Calculated properties

When Ag4FeF8 (C2/m) is calculated with r2SCAN+U, the magnetic moment per formula unit is 4.00 μB.

When Na2Nb4O11 (Cmm2, no. 35) is calculated with r2SCAN, the magnetic moment per formula unit is 0.00 μB.